Computed values

Task: estimate the DFT-r2SCAN result for orthorhombic O9SrV3 [C2221, #20].
Answer: bulk modulus B_0 29 GPa

Q: What does DFT-r2SCAN give for hexagonal SZr3 [P6322, #182]?
A: The bulk modulus B_0 is 116 GPa.

Q: What does DFT-r2SCAN give for tetragonal Au2BaGaZn [I-4m2, #119]?
A: The bulk modulus B_0 is 64 GPa.

Task: estimate the PET-OMAD-S (machine-learned potential) result for tetragonal ordered ScTiSi0.75Ge0.25 [I4mm, #107].
Answer: bulk modulus B_0 94 GPa

Task: estimate the DFT-r2SCAN result for tetragonal GaReSi [P4/nmm, #129].
Answer: bulk modulus B_0 221 GPa

Q: What does DFT-r2SCAN give for tetragonal As4Ba2CrV3 [P42/mcm, #132]?
A: The bulk modulus B_0 is 58 GPa.

Task: estimate the r²SCAN+rVV10 result for BaCdPF [P4/nmm].
Answer: bulk modulus B_0 56 GPa

Task: estimate the DFT-r2SCAN result for AgAu [R-3m].
Answer: bulk modulus B_0 129 GPa

Q: What does r²SCAN+rVV10 give for orthorhombic mercury(II) bromide iodide (HgIBr) [Cmc21, #36]?
A: The bulk modulus B_0 is 12 GPa.

Task: estimate the SevenNet-0 (machine-learned potential) result for orthorhombic CuO2Sr [Cmmm, #65].
Answer: bulk modulus B_0 109 GPa

Task: estimate the DFT-r2SCAN result for orthorhombic Fe3Ni3Pd2 [Pmmm, #47].
Answer: bulk modulus B_0 188 GPa

Task: estimate the DFT-r2SCAN result for tetragonal Ni4P2U [P42/mnm, #136].
Answer: bulk modulus B_0 187 GPa